DFT results

Formula, Symmetry, System, Method, Remark, Result
Sr₃MgGe₂, Ibam, at 300 K, DFT (r2SCAN), -, median free path of the heat carriers 18 nm; median v_g (heat carriers) 2.0 km/s; median phonon lifetime (heat-carrying modes) 8.2 ps
C2H4O, P21/c, -, r2SCAN+rVV10, -, formation energy -0.19 eV per atom
BaSrCu2Se2F2, P4mm, F vacancy, r2SCAN with HSE06 band edges, -, PL band width W(300 K) for hole capture by the 0 state 0.42 eV
Ta₆MoIr, I4/mmm, -, DFT (r2SCAN), -, modulus of elasticity in shear 106 GPa; E-modulus 277 GPa; lateral contraction ratio ν 0.31; theoretical density 16.7 g/cm3; bulk modulus B 236 GPa; universal anisotropy index (5G_V/G_R + K_V/K_R − 6) 0.04
Sc4Se5S, C2/m, -, r2SCAN + SOC, "The undoped crystal's own electrons and holes change the coefficient by 10 μV/K or more up to 10²⁰ per cm³ at 300 K, up to 10²⁰ at 600 K and up to 10²¹ at 900 K, and the second set's often at heavier doping and lower temperature too. Those values, of which some even have their sign reversed, hang on the overlap, and on giving electrons and holes the same relaxation time. r2SCAN can close a real gap. HSE06 gives these bands a gap of 0.40 eV", electrical conductivity per relaxation time σ/τ of the undoped material at 300 K 4.3 ×10¹⁸ per Ω m s; electrical conductivity per relaxation time σ/τ of the undoped material at 600 K 7.3 ×10¹⁸ per Ω m s; electrical conductivity per relaxation time σ/τ of the undoped material at 900 K 11 ×10¹⁸ per Ω m s
Li₂AcPuF₈, I-4, -, DFT (r2SCAN), -, E_hull 64 meV atom⁻¹; atomisation energy per atom 5.33 eV per atom; theoretical density 6.32 g/cm3; DFT+SOC formation energy -3.889 eV per atom
TlAgF₄, P2₁/c, -, hybrid DFT (HSE06), -, computed band-gap energy 1.20 eV
CsCuMo3O10, Pnma, -, r2SCAN+U, -, "computed smallest direct band-gap energy E_g,dir 0.98 eV"
WMnAs₂, Pmn2₁, -, DFT (r2SCAN), -, formation energy -0.18 eV per atom
"a-Sn–Mg–O (25.9 at.% Sn, 11.1 at.% Mg and 63 at.% O)", -, -, r2SCAN+rVV10, a learned potential made the glass, 300 K min. thermal conductivity (Cahill-Pohl) 1.0 W/mK; high-temperature limit of the Cahill-Pohl minimum thermal conductivity 1.2 W/mK; longitudinal speed of sound 5.62 km/s; transverse sound velocity v_t 2.93 km/s
Ba2SbO2Se2, I4/mmm, -, DFT (r2SCAN), -, V_zz at the Ba nucleus 7.84 ×10²¹ V/m²; asymmetry parameter of the electric field gradient at Ba 0.00; magnitude of the Ba quadrupole coupling constant 44.7 MHz; highest Ba NQR frequency 22.4 MHz; V_zz at the Sb nucleus -16.8 ×10²¹ V/m²; asymmetry parameter of the electric field gradient at Sb 0.00
Ag₁₆Be₈Sn₈OTe₃₂, Cm, no spin, r2SCAN+rVV10, -, volume 29.4 A^3/atom
alpha-zinc pyrovanadate, -, "vacancy on the O sublattice, site 8f at 0.22 0.42 0.11", r2SCAN with HSE06 band edges, further charges may be stable, (+2/+1) double donor level above the valence band 2.40 eV; (+2/+1) double donor level below the conduction band 1.64 eV
RbSO₄F, P-1, -, DFT (r2SCAN), -, hole band mass in a direction inclined at 19° to [100] 8.5 m₀; hole effective mass along [1−11] 12 m₀
Ru₃Al₂Si, Cmmm, "+4.5% biaxial strain in the (100) plane, other dimensions held", optB86b-vdW, -, density of electronic states g(E) within roughly 0.2 eV on either side of the Fermi level 0.654 states/eV per atom
Ca₂AsCl, C2/c, -, r2SCAN+rVV10, -, E_hull 10 meV atom⁻¹; atomisation energy per atom 4.17 eV per atom; theoretical density 3.06 g/cm3
Ba₄Mn₃O₇(BO₃), Amm2, at 300 K, r2SCAN+U, -, frequency ω at which the normalized cumulative κ_L reaches 50% 185 cm-1; frequency ω at which the normalized cumulative κ_L reaches 90% 405 cm-1
BaCa₂Si₂, P2₁/m, -, DFT (r2SCAN), -, "colour parameter L* 74; redness (a*) -3; CIELAB b* (+ yellow, − blue) -2; chroma C* 4"
Sr2MgS3, P-3m1, -, DFT (r2SCAN), -, m_n* parallel to the (001) plane 0.43 m₀; electron effective mass along c 0.49 m₀
CdInGaSe2Te2, C2, -, SCAN0, -, computed band-gap energy 2.63 eV
CB₄Cl₆O, R3m, at 4.5 GPa, HSE06+D3(BJ), -, lowest zone-center optical phonon frequency (negative if imaginary) 42.73 cm-1
In₂Ga₃As₃Sb₂(100), Imm2, 6.3 Å film, DFT-PBEsol, doubtful: the gap is so narrow that the bands may be crossed or inverted, computed lowest direct bandgap 0.333 eV
Pd3C, P6322, -, hybrid DFT (HSE06), -, computed band-gap energy 0.00 eV
I₄Br₃F, Imm2, -, HSE06+D3(BJ), -, polycrystalline shear modulus in the Voigt-Reuss-Hill approximation 5.77 GPa; Young's modulus (Voigt–Reuss–Hill average) 14.69 GPa; maximum zone-centre phonon frequency ω_max of the modelled cell 299.1 cm-1; alloy formation enthalpy from the Cmcm parent compounds IBr and IF 0.899 meV atom⁻¹; Voigt-Reuss-Hill Poisson ratio ν_VRH 0.272
Ta₂RuB₂, P4/mbm, -, DFT (r2SCAN), -, ε′(633 nm) 3.0; imaginary part of the dielectric function at 633 nm 21
La3SnS6, Cmc21, -, r2SCAN+rVV10, -, plasma energy ħω_p 0.99 eV; √⟨v_F²⟩ 2.82 ×10⁵ m/s; interconnect figure of merit ρλ 156 ×10⁻¹⁶ Ω m²; lowest plasma frequency ω_p 0.14 eV; largest intraband plasma frequency 1.69 eV; figure of merit ρλ along the optimal transport axis 53.7 ×10⁻¹⁶ Ω m²
Cr₂TeO₆, P4₂/mnm, start: r²SCAN, G0W0@r2SCAN, -, "G₀W₀(r²SCAN) bandgap 2.99 eV; minimum direct quasiparticle gap within a single spin channel (G_0W_0, r²SCAN starting point) 2.99 eV; exchange splitting of the conduction band minimum from G0W0 on top of r2SCAN 0.00 eV; VBM spin splitting from G0W0 with an r2SCAN starting point 0.00 eV"
BiInO₄, P2/c, at 300 K, DFT (r2SCAN), -, 3rd-order/2nd-order force ratio in percent for thermal displacements with classical statistics 15; percentage contribution of four-phonon processes to the scattering of heat-carrying phonons 4; percentage of lattice thermal conductivity from wave-like tunnelling 2
LuWO₄, I4₁/a, -, r2SCAN+U, -, V_zz at the Lu nucleus 4.39 ×10²¹ V/m²; asymmetry parameter of the electric field gradient at Lu 0.02; magnitude of the Lu quadrupole coupling constant 370 MHz; highest Lu NQR frequency 79.3 MHz; V_zz at the W nucleus 1.52 ×10²¹ V/m²; asymmetry parameter of the electric field gradient at W 0.27
La₂AuGaAl₆, P4mm, -, DFT (r2SCAN), -, elastic stiffness C11 136 GPa; elastic stiffness C12 47.4 GPa; elastic stiffness C13 61.6 GPa; elastic stiffness C33 141 GPa; elastic stiffness C44 58.9 GPa; elastic stiffness C66 53.2 GPa
AuSnBi, P3m1, -, MACE-MPA-0 (machine-learned potential), -, lowest zone-center optical phonon frequency (negative if imaginary) 59.77 cm-1
amorphous Y2O3, -, La on Y's site, hybrid DFT (HSE06), this method failed its lab check; a learned potential made the glass; the carrier often lies away from the defect, standard deviation of the (+1/0) charge transition level above the VBM across sites 0.21 eV; standard deviation of the (0/-1) charge transition level above the VBM across sites 0.14 eV